According to HSE06 hybrid DFT, monoclinic Pb3MoO6 (C2/m) has a d_avg (Pb site to first-shell neighbours) of 2.546 Å.